r²SCAN predicts that tetragonal Hf2FeCoRh2Al2 (P-4m2, no. 115) has a number of 4d electrons per rhodium atom in filled states of 8.3, an occupied Rh 4d band centre relative to E_F of -3.51 eV, a number of 3p electrons per aluminum atom in filled states of 2.4 and an occupied Al 3p band centre relative to E_F of -3.54 eV.

r²SCAN gives monoclinic Sc6As2PS3 (C2/m, no. 12) a number of 3p electrons per phosphorus atom in filled states of 4.1, an occupied P 3p band centre relative to E_F of -3.61 eV, a number of 3p electrons per sulfur atom in filled states of 4.8 and an occupied S 3p band centre relative to E_F of -5.33 eV.

r²SCAN predicts that monoclinic KS2AtO8 (C2/m, no. 12) has a number of 3p electrons per potassium atom in filled states of 6.0, an occupied K 3p band center relative to the valence band maximum of -10.94 eV, a number of 3p electrons per sulfur atom in filled states of 1.2, an occupied S 3p band center relative to the valence band maximum of -6.30 eV, a number of 6p electrons per astatine atom in filled states of 3.2 and an occupied At 6p band center relative to the valence band maximum of -2.73 eV.

r2SCAN+rVV10 gives rhombohedral Cs4YbSn3Se9 (R3, no. 146) a number of 5p electrons per cesium atom in filled states of 6.0, an occupied Cs 5p band center relative to the valence band maximum of -9.77 eV, a number of 5d electrons per ytterbium atom in filled states of 1.6, a number of 4f electrons per ytterbium atom in filled states of 13.8, an occupied Yb 4f band center relative to the valence band maximum of -0.04 eV and a number of 5s electrons per tin atom in filled states of 1.3.

r²SCAN predicts that tetragonal SrZn2GaSn (I4mm, no. 107) has a number of 3d electrons per zinc atom in filled states of 10, an occupied Zn 3d band centre relative to E_F of -7.59 eV, a number of 4s electrons per gallium atom in filled states of 1.5, an occupied Ga 4s band centre relative to E_F of -6.59 eV, a number of 4p electrons per gallium atom in filled states of 3.2 and an occupied Ga 4p band centre relative to E_F of -2.63 eV.

r²SCAN predicts that tetragonal ScZnAl2 (P4/mmm, no. 123) has a number of 3d electrons per scandium atom in filled states of 2.3, an occupied Sc 3d band centre relative to E_F of -1.80 eV, a number of 3d electrons per zinc atom in filled states of 9.9, an occupied Zn 3d band centre relative to E_F of -7.45 eV, a number of 3p electrons per aluminum atom in filled states of 2.5 and an occupied Al 3p band centre relative to E_F of -3.20 eV.

r²SCAN gives tetragonal HfPd5Sn (P4/mmm, no. 123) a number of 5d electrons per hafnium atom in filled states of 2.7, an occupied Hf 5d band centre relative to E_F of -3.81 eV, a number of 4d electrons per palladium atom in filled states of 9.3, an occupied Pd 4d band centre relative to E_F of -3.74 eV, a number of 5s electrons per tin atom in filled states of 1.4 and an occupied Sn 5s band centre relative to E_F of -8.44 eV.

r2SCAN+rVV10 gives orthorhombic UP2S7 (Fddd, no. 70) a number of 6d electrons per uranium atom in filled states of 2.3, a number of 5f electrons per uranium atom in filled states of 2.8, an occupied U 5f band center relative to the valence band maximum of -0.74 eV, a number of 3p electrons per phosphorus atom in filled states of 2.8, a number of 3p electrons per sulfur atom in filled states of 4.4 and an occupied S 3p band center relative to the valence band maximum of -2.94 eV.

r²SCAN predicts that Mg2InGa2 (P4/mbm) has a number of 4p electrons per gallium atom in filled states of 2.7 and an occupied Ga 4p band centre relative to E_F of -3.20 eV.

r²SCAN gives orthorhombic Sc2Pd2Zn (Immm, no. 71) a number of 3d electrons per scandium atom in filled states of 1.8, an occupied Sc 3d band centre relative to E_F of -2.15 eV, a number of 4d electrons per palladium atom in filled states of 9.3, an occupied Pd 4d band centre relative to E_F of -3.81 eV, a number of 3d electrons per zinc atom in filled states of 10 and an occupied Zn 3d band centre relative to E_F of -7.35 eV.

r²SCAN predicts that monoclinic NaAlCr2O8 (C2/m, no. 12) has a number of 3p electrons per aluminum atom in filled states of 0.6, an occupied Al 3p band center relative to the valence band maximum of -4.55 eV, a number of 3d electrons per chromium atom in filled states of 3.9, an occupied Cr 3d band center relative to the valence band maximum of -3.94 eV, a number of 2p electrons per oxygen atom in filled states of 4.7 and an occupied O 2p band center relative to the valence band maximum of -2.45 eV.

r²SCAN predicts that tetragonal V2FeNi (P4/mmm, no. 123) has a number of 3d electrons per vanadium atom in filled states of 3.9, an occupied V 3d band centre relative to E_F of -2.23 eV, a number of 3d electrons per iron atom in filled states of 6.8, an occupied Fe 3d band centre relative to E_F of -2.93 eV, a number of 3d electrons per nickel atom in filled states of 8.7 and an occupied Ni 3d band centre relative to E_F of -2.64 eV.

r²SCAN gives Ba3Zn3Al (C2/m) a number of 5p electrons per barium atom in filled states of 6.0, an occupied Ba 5p band centre relative to E_F of -14.22 eV, a number of 3d electrons per zinc atom in filled states of 10, an occupied Zn 3d band centre relative to E_F of -7.26 eV, a number of 3p electrons per aluminum atom in filled states of 3.5 and an occupied Al 3p band centre relative to E_F of -1.68 eV.

r2SCAN+rVV10 gives rhombohedral Na4Bi3MnSe8 (R-3m, no. 166) a number of 6s electrons per bismuth atom in filled states of 2.0, an occupied Bi 6s band centre relative to E_F of -10.07 eV, a number of 6p electrons per bismuth atom in filled states of 2.3, a number of 3d electrons per manganese atom in filled states of 5.3, an occupied Mn 3d band centre relative to E_F of -3.22 eV and a number of 4p electrons per selenium atom in filled states of 4.8.

r2SCAN+rVV10 gives ScHf3Te8 (R-3m) a number of 3d electrons per scandium atom in filled states of 1.8, an occupied Sc 3d band centre relative to E_F of -1.92 eV, a number of 5d electrons per hafnium atom in filled states of 2.8, a number of 5s electrons per tellurium atom in filled states of 1.8, an occupied Te 5s band centre relative to E_F of -10.67 eV and a number of 5p electrons per tellurium atom in filled states of 4.4.

r2SCAN+rVV10 predicts that monoclinic C14H12O8SZn (P2/c, no. 13) has a number of 3d electrons per zinc atom in filled states of 10, an occupied Zn 3d band center relative to the valence band maximum of -4.08 eV, a number of 1s electrons per hydrogen atom in filled states of 0.6, an occupied H 1s band center relative to the valence band maximum of -5.57 eV, a number of 2p electrons per carbon atom in filled states of 2.7 and an occupied C 2p band center relative to the valence band maximum of -4.18 eV.